DFT results

| Compound | Space group | Theory | Result |
|---|---|---|---|
| CoNb4Te4 | Pbam | r2SCAN+rVV10 | Co-site Vzz -1.53 ×10²¹ V/m²; η of the EFG at Co 0.09; magnitude of the Co quadrupole coupling constant 15.5 MHz; highest ν_NQR(Co) 3.33 MHz |
| BaAg₂Te₂ | I4/mmm | r2SCAN+rVV10 | Ag-site Vzz -1.07 ×10²¹ V/m²; η of the EFG at Ag 0.00; Ba-site Vzz 0.92 ×10²¹ V/m²; η of the EFG at Ba 0.00; magnitude of the Ba quadrupole coupling constant 5.23 MHz; highest ν_NQR(Ba) 2.61 MHz |
| Y₄SiTe₂Se | P2/m | r2SCAN+rVV10 | Si-site Vzz 0.27 ×10²¹ V/m²; η of the EFG at Si 0.32; Se-site Vzz -1.52 ×10²¹ V/m²; η of the EFG at Se 0.64 |
| Y₂Fe₃Rh₂B₄ | Fmmm | r2SCAN | Y-site Vzz -9.01 ×10²¹ V/m²; η of the EFG at Y 0.26; Rh-site Vzz 7.30 ×10²¹ V/m²; η of the EFG at Rh 0.03; B-site Vzz 0.80 ×10²¹ V/m²; η of the EFG at B 0.52 |